Computed values

| formula | space group | system | functional | remark | result | measured |
|---|---|---|---|---|---|---|
| ZnNa2GeBr6 | R3, rhombohedral | - | r²SCAN+rVV10 | - | formation energy from the elements -1.15 eV atom⁻¹ | - |
| AlCu2BiSe4 | I-42m, tetragonal | - | r²SCAN+SOC | The undoped crystal's own electrons and holes change the coefficient by 10 μV/K or more up to 10¹⁹ per cm³ at 300 K, up to 10²⁰ at 600 K and up to 10²⁰ at 900 K, and the second set's often at heavier doping and lower temperature too. Those values hang on the gap, and on giving electrons and holes the same relaxation time. r2SCAN usually makes a gap too narrow. HSE06 gives these bands a gap of 0.38 eV | thermoelectric power of the undoped crystal parallel to the a axis at 300 K 141 uV/K; thermoelectric power of the undoped crystal parallel to the a axis at 600 K 79 uV/K; thermoelectric power of the undoped crystal parallel to the a axis at 900 K 26 uV/K; intrinsic Seebeck coefficient along the c axis at 300 K -159 uV/K; intrinsic Seebeck coefficient along the c axis at 600 K -69 uV/K; intrinsic Seebeck coefficient along the c axis at 900 K 6 uV/K | - |
| LaAgSe2 | R-3m | - | r²SCAN+rVV10 | - | hole effective mass in the ab plane 0.59 m₀; c-axis hole mass mh,c 0.57 m₀ | - |
| bixbyite indium sesquioxide | - | Cu_i | r²SCAN with HSE06 band edges | - | triple donor level (3+/2+) above Ev 0.29 eV; triple donor level (3+/2+) below Ec 2.31 eV; double donor level (2+/+) above Ev 1.52 eV; double donor level (2+/+) below Ec 1.07 eV; donor level (+/0) below Ec 0.03 eV | - |
| VMg5O6 | C2/m, monoclinic | - | HSE06 | - | mean atomic volume 9.4 A^3/atom | - |
| Cd2Na3AsO6 | C2/m, monoclinic | O_i | r²SCAN with HSE06 band edges | - | zero-phonon line for electron capture in charge state +1 1.96 eV; E_rel (e⁻ capture at q = +1) 1.03 eV; peak emission energy Eem for electron capture at charge +1 (if radiative) 0.93 eV; PL FWHM (300 K, electron capture, initial charge +1) 0.73 eV | - |
| Ba2FeTaO6 | Fm-3m | - | HSE06 | - | size of the largest magnetic moment inside any iron atomic sphere 4.09 μB | - |
| Cu7Al | P2/m, monoclinic | - | BEEF-vdW | - | theoretical energy band gap 0.00 eV | - |
| V6O5F19 | Cm, monoclinic | - | r²SCAN+U+rVV10 | - | theoretical direct gap Eg^dir 1.82 eV | - |
| Rb4NaAgLi2Te4 | I-42m | - | PBEsol | - | mean atomic volume 32.8 A^3/atom | - |
| CaNb2O(P4O13)(P2O7) | C2/m | - | r²SCAN | - | electron density-of-states effective mass 4.9 m₀; Nc at 300 K 2.8e+20 cm⁻³; gap to the next-higher conduction band 0.37 eV; valence-band hole effective mass 4.5 m₀; hole DOS effective mass 7.3 m₀; NV (300 K) 4.9e+20 cm⁻³ | - |
| zinc tin trioxide | R3c, rhombohedral | at the lattice parameters of CdSnO3 | HSE06 | - | theoretical lowest direct bandgap 2.370 eV | unstrained ZnSnO3 (R3c): band gap 3.4 eV |
| PtBiSbO6 | P-31c, trigonal | T = 300 K | r²SCAN | - | a-axis phonon thermal conductivity κph 8.8 W/m-K; lattice thermal conductivity along the b axis 8.8 W/m-K; lattice thermal conductivity along the c axis 6.2 W/m-K | - |
| C14H15NO2 | P-1, triclinic | - | r²SCAN+rVV10 | - | electron density-of-states effective mass 3.2 m₀; Nc at 300 K 1.4e+20 cm⁻³; gap to the next-higher conduction band 0.17 eV; valence-band hole effective mass 9.4 m₀; hole DOS effective mass 8.5 m₀; NV (300 K) 6.2e+20 cm⁻³ | - |
| 4H hexagonal metallic silver | - | [11-20] axis strained uniaxially by +2.4% | PBEsol | - | frequency of the lowest Γ-point optical mode (negative values denote imaginary frequencies) 51.66 cm⁻¹ | - |
| barium ferroniobate | P-3m1, trigonal | - | r²SCAN+U | - | B/G 1.94; longitudinal elastic wave velocity (vl) 6.23 km/s; shear-wave speed cs 3.45 km/s; Debye-averaged speed of sound 3.84 km/s; T_Debye 476 K; glass limit of κ_lat 1.3 W/m-K | - |
| Au2Ag9Sb | P4/mmm, tetragonal | Sb-121 Moessbauer spectrometry | r²SCAN | - | δIS (Sb, rel. to InSb) -1.46 mm/s; eQV_zz(Sb) -3.51 mm/s; electric field gradient (EFG) Vzz at antimony nuclei 8.00 ×10²¹ V/m²; electric field gradient asymmetry η at the antimony nucleus 0.00 | - |
| chlorine trifluoride | Pnma, orthorhombic | - | r²SCAN+rVV10 | - | electric field gradient (EFG) Vzz at chlorine nuclei -73.9 ×10²¹ V/m²; electric field gradient asymmetry η at the chlorine nucleus 0.07; abs(CQ) for Cl 146 MHz; highest Cl NQR frequency 73.1 MHz | - |
| Ni2Zr3Si3Ge | Cm, monoclinic | - | PBEsol+DMFT | - | largest long-lived d-shell local moment in the paramagnetic state 0.021 μB; max. d-shell μ_inst 0.979 μB; effective mass enhancement 1.055 | - |
| SnY6Si2Te3 | C2/m, monoclinic | - | r²SCAN+rVV10 | - | elastic constant C44 63.3 GPa; elastic constant C55 35.3 GPa; elastic constant C66 29.4 GPa; elastic constant C15 14.4 GPa; elastic constant C25 -7.1 GPa; elastic constant C35 -7.6 GPa | - |
| Ga4PdLa5 | P4/mmm, tetragonal | - | r²SCAN | - | ħω_p 3.17 eV; rms electron group velocity at EF 4.99 ×10⁵ m/s; ρλ 27.4 ×10⁻¹⁶ Ω m²; lowest plasma frequency ωp 1.47 eV; highest plasma frequency ωp in any direction 3.74 eV; ρ × λ (best axis) 19.9 ×10⁻¹⁶ Ω m² | - |
| CuNb4 | Fmmm, orthorhombic | - | PET-OMAD-S (machine-learned potential) | without LO-TO splitting | highest Γ-point phonon frequency 221 cm⁻¹ | - |
| Nd4Na5Si4O16F | I-4, tetragonal | - | r²SCAN | 4f levels left out | energy above hull (E_hull) 0.0 meV per atom; density ρ 4.60 g/cc | - |
| ScYGe | P-62m, hexagonal | - | r²SCAN | - | electronic DOS at the Fermi energy 0.36 per eV per atom | - |